{"formula": "TcRh", "sg": "#51", "xc": "r²SCAN", "unit cell volume [Å³]": 55.28, "number of formula units Z": 2}
{"formula": "Co2Pt2Ni3", "sg": "#12", "xc": "HSE03", "remark": "doubtful: it relaxed to a cell whose proportions differ from the given one's by over 8%", "conventional cell volume [Å³]": 181.6, "number of formula units Z": 2}